With DFT (r2SCAN), we obtain for Pd6AuBi2 (C2/m, No. 12) a reflectance at a wavelength of 450 nm of 53 %, a reflectance at a wavelength of 550 nm of 54 %, a reflectance at a wavelength of 633 nm of 58 % and a reflectance at a wavelength of 650 nm of 59 %.